Calculated properties

ScTi<sub>2</sub>B<sub>6</sub> [P6/mmm] / r2SCAN / permittivity at 633 nm (ε1): 8.0 / permittivity at 633 nm (ε2): 20
Zr<sub>6</sub>PdN [P-1] / r2SCAN / mean Bader basin volume (Zr): 19.6 Å³ / mean Bader basin volume (Pd): 28.2 Å³ / mean Bader basin volume (N): 11.9 Å³
Mg<sub>6</sub>Ga<sub>5</sub>Ge [Cmmm] / r2SCAN / volume: 18.5 Å³ per atom
NiSn [P6<sub>3</sub>/mmc] / PET-MAD-S 1.6 (machine-learned potential) / lowest optical phonon at the zone centre (negative if imaginary): 135.0 cm⁻¹
BaVF<sub>7</sub> [P2<sub>1</sub>/m] / r2SCAN / electron effective mass: 38.00 electron masses
PbSc<sub>2</sub>HfO<sub>6</sub> [R3] / PBEsol / bulk modulus: 152 GPa
RhTi<sub>7</sub> [Fm-3m] / LAK (remark: doubtful: the average over energy may be far from the value at the Fermi level itself, and can even change the other way) / density of states within about 0.2 eV of the Fermi level: 1.658 states/eV per atom
Mg<sub>4</sub>Rh<sub>2</sub>In<sub>5</sub> [P2/m] / r2SCAN / nearest neighbours (Mg–Rh): 2.65 Å / nearest neighbours (Rh–In): 2.70 Å / nearest neighbours (In–In): 3.03 Å
BaFe<sub>2</sub>F<sub>7</sub> [P-1] / r2SCAN+U / Curie Weiss temperature: -69 K
InAs/Al<sub>0.625</sub>Ga<sub>0.375</sub>As<sub>0.1875</sub>Sb<sub>0.8125</sub> interface, (001) orientation, at the in-plane lattice constant of Al<sub>0.625</sub>Ga<sub>0.375</sub>As<sub>0.1875</sub>Sb<sub>0.8125</sub> / HSE06 + SOC / electron barrier from the first layer into the second: 1.36 eV / hole barrier from the first layer into the second: -0.267 eV / calculated first layer's gap: 0.305 eV / calculated second layer's gap: 1.40 eV
NiBi<sub>2</sub> [C2/m], +2.4% [001] uniaxial strain / HISS / volume: 23.5 Å³ per atom
In<sub>2</sub>Te<sub>4</sub>S [P-1], temperature: 300, bands: hse06, carriers: electrons, doping: 19 / phonons at Γ and the response to a field (r2SCAN+rVV10) / static permittivity, as AMSET was given it: 33.6 / polar phonon's effective energy: 16 meV